Calculated properties

Pd9Si2Sb (P4/mmm) by r²SCAN -> energy above the convex hull 176 meV per atom, cohesion energy 4.44 eV/atom, density of states at the Fermi energy 0.31 per eV per atom, band value of the electronic specific heat coefficient 8.8 mJ/(mol K²), density 10.57 g/cc, energy of formation including the spin-orbit interaction -0.368 eV/atom
orthorhombic Ru6Al5As (Immm) by r²SCAN -> energy above the convex hull 0.0 meV per atom, cohesion energy 5.54 eV/atom, density of states at the Fermi energy 0.60 per eV per atom, band value of the electronic specific heat coefficient 16.9 mJ/(mol K²), density 8.51 g/cc
orthorhombic AuScSnTe3 (Cmcm) by r2SCAN+rVV10 -> energy above the convex hull 88 meV per atom, cohesion energy 3.79 eV/atom, density of states at the Fermi energy 0.10 per eV per atom, band value of the electronic specific heat coefficient 1.44 mJ/(mol K²), density 7.37 g/cc, energy of formation including the spin-orbit interaction -0.616 eV/atom
orthorhombic Ni2CrSe4 (Imma) by r²SCAN -> energy above the convex hull 23 meV per atom, cohesion energy 3.78 eV/atom, density of states at the Fermi energy 0.40 per eV per atom, band value of the electronic specific heat coefficient 6.51 mJ/(mol K²), density 6.15 g/cc
Ba2Pt3AuBi4 (P-4m2) by r2SCAN+rVV10 -> energy above the convex hull 18 meV per atom, cohesion energy 4.34 eV/atom, density of states at the Fermi energy 0.47 per eV per atom, band value of the electronic specific heat coefficient 11.0 mJ/(mol K²), density 11.85 g/cc, energy of formation including the spin-orbit interaction -0.582 eV/atom
tetragonal Y5ScMg4 (P4/mmm) by r²SCAN -> energy above the convex hull 21 meV per atom, cohesion energy 3.22 eV/atom, density of states at the Fermi energy 0.94 per eV per atom, band value of the electronic specific heat coefficient 22.3 mJ/(mol K²), density 3.47 g/cc
Ba2MgOsO6 (Fm-3m) by r²SCAN -> energy above the convex hull 0.0 meV per atom, cohesion energy 5.56 eV/atom, density of states at the Fermi energy 0.47 per eV per atom, band value of the electronic specific heat coefficient 11.2 mJ/(mol K²), density 7.38 g/cc, energy of formation including the spin-orbit interaction -2.464 eV/atom
orthorhombic Y2CuZn2 (Immm) by r²SCAN -> energy above the convex hull 85 meV per atom, cohesion energy 3.30 eV/atom, density of states at the Fermi energy 0.80 per eV per atom, band value of the electronic specific heat coefficient 9.45 mJ/(mol K²), density 6.07 g/cc
rhombohedral CaZr4Se8 (R-3m) by r2SCAN+rVV10 -> energy above the convex hull 7 meV per atom, cohesion energy 5.37 eV/atom, density of states at the Fermi energy 0.35 per eV per atom, band value of the electronic specific heat coefficient 10.8 mJ/(mol K²), density 5.12 g/cc
monoclinic Ti2Mo (C2/m) by r²SCAN -> energy above the convex hull 46 meV per atom, cohesion energy 5.04 eV/atom, density of states at the Fermi energy 1.25 per eV per atom, band value of the electronic specific heat coefficient 8.82 mJ/(mol K²), density 6.46 g/cc
orthorhombic Mg8RuPd2 (Immm) by r²SCAN -> energy above the convex hull 53 meV per atom, cohesion energy 2.85 eV/atom, density of states at the Fermi energy 0.41 per eV per atom, band value of the electronic specific heat coefficient 10.8 mJ/(mol K²), density 4.24 g/cc
tetragonal MgHf3Mn2 (P4/mmm) by r²SCAN -> energy above the convex hull 127 meV per atom, cohesion energy 4.51 eV/atom, density of states at the Fermi energy 0.27 per eV per atom, band value of the electronic specific heat coefficient 3.84 mJ/(mol K²), density 10.32 g/cc, energy of formation including the spin-orbit interaction 0.021 eV/atom